crystal; symmetry; case; method; remark; result
non-crystalline N₅₇.₁₄Si₄₂.₈₆; -; C substitutional on N (C_N), ⟨…⟩ over sites; HSE06 hybrid DFT; "this method missed its lab check in oxides; a learned potential made the glass; only 1 of 6 sites gave a value"; "vertical charge transition level above the VBM, charge +1 to 0 2.38 eV; vertical trap depth below the conduction band edge for q = +1 → 0 2.10 eV"
NbMo2; Cmmm; on the lattice of WMo2; DFT (PBEsol); -; "density of states within about 0.2 eV of the Fermi energy 0.514 states/eV per atom; unscreened plasma energy averaged over polarisation directions 8.183 eV; (ρλ)_avg over directions 6.754 10⁻¹⁶ Ω m²"